Calculated properties

Within r2SCAN meta-GGA, ScCoP (Pnma, No. 62) is found to have a log moment slope with log volume of 2.77 and a hydrostatic bulk modulus of 154 GPa.

Within r2SCAN meta-GGA, Zr$_4$V$_3$Mn$_5$ (Amm2, No. 38) is found to have a log moment slope with log volume of 2.11 and a hydrostatic bulk modulus of 76.4 GPa.

Sr$_2$FeHfO$_6$ (P4/mmm, No. 123) was studied in r2SCAN+U, where its log moment slope with log volume equals 0.28 and its hydrostatic bulk modulus equals 166 GPa.

Within r2SCAN meta-GGA, Ce3Sn5 (Cmcm) is found to have a log moment slope with log volume of 0.59 and a hydrostatic bulk modulus of 56.4 GPa.

FeCo$_5$Ge$_3$ (P6$_3$/mcm, No. 193) was studied in r2SCAN meta-GGA, where its log moment slope with log volume equals 1.42 and its hydrostatic bulk modulus equals 186 GPa.

Fe$_2$AsP (Pmc2$_1$, No. 26) was studied in r2SCAN meta-GGA, where its log moment slope with log volume equals 3.01 and its hydrostatic bulk modulus equals 118 GPa.

Ca3WN3 (Cmcm) was studied in r2SCAN meta-GGA, where its log moment slope with log volume equals -0.31 and its hydrostatic bulk modulus equals 85.4 GPa.

Within r2SCAN meta-GGA, Fe3Al4 (I4/mmm) is found to have a log moment slope with log volume of 0.74 and a hydrostatic bulk modulus of 141 GPa.

Within r2SCAN meta-GGA, Fe$_5$Ir$_7$ (Cmmm, No. 65) is found to have a log moment slope with log volume of 0.94 and a hydrostatic bulk modulus of 261 GPa.

WMo$_6$Cr (P4/mmm, No. 123) was studied in r2SCAN meta-GGA, where its log moment slope with log volume equals 9.16 and its hydrostatic bulk modulus equals 251 GPa.

Cu2Sb-type dimanganese antimonide was studied in r2SCAN meta-GGA, where its log moment slope with log volume equals 0.61 and its hydrostatic bulk modulus equals 47.9 GPa.

La$_4$AgZn$_3$ (P4/mmm, No. 123) was studied in r2SCAN meta-GGA, where its log moment slope with log volume equals 2.40 and its hydrostatic bulk modulus equals 50.3 GPa.

Within r2SCAN meta-GGA, Ba2Fe2Ge2N (C2/m) is found to have a log moment slope with log volume of 0.57 and a hydrostatic bulk modulus of 47.3 GPa.

Within r2SCAN meta-GGA, FeRh3Al4 (P4/mmm) is found to have a log moment slope with log volume of 3.34 and a hydrostatic bulk modulus of 190 GPa.

Within r2SCAN meta-GGA, Co$_2$PdGa$_3$ (P4/mmm, No. 123) is found to have a log moment slope with log volume of 1.83 and a hydrostatic bulk modulus of 172 GPa.

monoclinic TiRhSr2O6 (C2/m) was studied in r2SCAN meta-GGA, where its log moment slope with log volume equals 0.19 and its hydrostatic bulk modulus equals 187 GPa.